DFT results

At the r²SCAN level, tetragonal Ta2Nb5Sn [I4/mmm] shows a plasma frequency ωp of 4.10 eV, an rms Fermi velocity ⟨v_F²⟩^(1/2) of 3.32 ×10⁵ m/s, a product of electrical resistivity ρ and carrier mean free path λ of 10.3 ×10⁻¹⁶ Ω m², a min. plasma freq. of 3.53 eV, a maximum plasma frequency of 4.36 eV and a figure of merit ρλ along the optimal transport axis of 9.37 ×10⁻¹⁶ Ω m².
At the HSE level, a Ta dopant on a Zr site complexed with a Si dopant on a Zr site in baddeleyite (zirconia) (remark: some electrons of Si_Zr–Ta_Zr(-2) may be the host's own; some electrons of Si_Zr(-2) may be the host's own) shows an association energy (positive means attraction) for Si_Zr^{2-} + Ta_Zr^{0} → (Si_Zr–Ta_Zr)^{2-} of 0.11 eV.
According to r²SCAN, the (110) face of umangite (Cu3Se2) (Cu2Se2 termination above Cu) has a work function of 5.4 eV.
At the r²SCAN+U level, monoclinic GdV2O4 [C2] shows a second-order elastic constant C11 of 302 GPa, a second-order elastic constant C12 of 108 GPa, a second-order elastic constant C13 of 177 GPa, a second-order elastic constant C22 of 224 GPa, a second-order elastic constant C23 of 104 GPa and a second-order elastic constant C33 of 303 GPa.